Computed values

r2SCAN run on C15 HfNi2 [Fd-3m] finished: phonon free energy F_ph(50 K) = 30 meV/atom, phonon free energy F_ph(100 K) = 26 meV/atom, phonon free energy F_ph(200 K) = 5 meV/atom, phonon free energy F_ph(298 K) = -26 meV/atom, phonon free energy F_ph(600 K) = -165 meV/atom, phonon free energy F_ph(1000 K) = -408 meV/atom
r2SCAN+U run on GdMn2O5 [Pbam] finished: phonon free energy F_ph(50 K) = 71 meV/atom, phonon free energy F_ph(100 K) = 70 meV/atom, phonon free energy F_ph(200 K) = 63 meV/atom, phonon free energy F_ph(298 K) = 49 meV/atom, phonon free energy F_ph(600 K) = -29 meV/atom, phonon free energy F_ph(1000 K) = -187 meV/atom
r2SCAN+rVV10 run on ordered Mg0.25Cd0.75Te [Amm2] finished: phonon free energy F_ph(50 K) = 20 meV/atom, phonon free energy F_ph(100 K) = 12 meV/atom, phonon free energy F_ph(200 K) = -18 meV/atom, phonon free energy F_ph(298 K) = -60 meV/atom, phonon free energy F_ph(600 K) = -231 meV/atom, phonon free energy F_ph(1000 K) = -518 meV/atom
r2SCAN run on barium lithium hydride (LiBaH3) [Pm-3m] finished: phonon free energy F_ph(50 K) = 103 meV/atom, phonon free energy F_ph(100 K) = 102 meV/atom, phonon free energy F_ph(200 K) = 94 meV/atom, phonon free energy F_ph(298 K) = 82 meV/atom, phonon free energy F_ph(600 K) = 16 meV/atom, phonon free energy F_ph(1000 K) = -121 meV/atom